HSE06 + spin-orbit coupling run on In0.5Ga0.5P/GaAs0.625P0.375 on GaAs(001) finished: electron barrier from the first layer into the second = 0.021 eV, hole barrier from the first layer into the second = -0.356 eV, calculated first layer's gap = 1.940 eV, calculated second layer's gap = 1.605 eV
HSE06 + spin-orbit coupling run on ZnSSe (Se content 31.25%)/Cd0.3125Mg0.6875S0.4375Se0.5625 heterostructure, (001) orientation, at the in-plane lattice constant of GaAs finished: electron barrier from the first layer into the second = -0.157 eV, calculated first layer's gap = 2.679 eV, calculated second layer's gap = 2.831 eV
HSE06 + spin-orbit coupling run on AlSb/InAs0.75Sb0.25 on InAs0.8125Sb0.1875(110) finished: electron barrier from the first layer into the second = -1.40 eV, hole barrier from the first layer into the second = -0.0772 eV, calculated first layer's gap = 1.54 eV, calculated second layer's gap = 0.0629 eV
a dielectric-dependent hybrid + spin-orbit coupling run on β-Ga2O3/β-Al0.75In0.5Ga0.75O3 heterostructure, (010) orientation, at the in-plane lattice constant of β-Ga2O3 finished: electron barrier from the first layer into the second = -0.027 eV, calculated first layer's gap = 5.041 eV, calculated second layer's gap = 4.960 eV